First-principles data

Task: estimate the r2SCAN result for Hf3Ti2Al3 (space group P63/mcm).
Answer: E_above_hull 14 meV atom⁻¹, cohesive energy per atom 5.29 eV/atom, Fermi-level density of states 0.86 per eV per atom, unenhanced Sommerfeld coefficient γ 16.24 mJ/(mol K²), mass density 7.91 g cm⁻³ and ΔEf with SOC -0.390 eV/atom

Q: What does r2SCAN+rVV10 give for La6CP2Se3 (space group C2/m)?
A: The E_above_hull is 28 meV atom⁻¹, the cohesive energy per atom is 5.85 eV/atom, the Fermi-level density of states is 0.35 per eV per atom, the unenhanced Sommerfeld coefficient γ is 10.0 mJ/(mol K²) and the mass density is 5.90 g cm⁻³.